{"compound": "IOF3", "space_group": "P2_12_12_1", "method": "r²SCAN+rVV10", "density [g/cm³]": 4.48, "energy above competing phases [meV/atom]": 6, "cohesive energy [eV/atom]": 2.72}
{"compound": "kieserite-type CoSO4·H2O", "method": "r2SCAN meta-GGA", "density [g/cm³]": 3.26, "energy above competing phases [meV/atom]": -25, "cohesive energy [eV/atom]": 4.27, "measured": "density 3.075 g/cm³"}
{"compound": "BaW3P3", "space_group": "P6_3/m", "method": "r2SCAN meta-GGA", "density [g/cm³]": 8.54, "cohesive energy [eV/atom]": 5.64, "states at Fermi level [per eV per atom]": 0.649}
{"compound": "Sc3B5C", "space_group": "Amm2", "method": "r2SCAN meta-GGA", "density [g/cm³]": 3.84, "cohesive energy [eV/atom]": 6.47, "states at Fermi level [per eV per atom]": 0.247}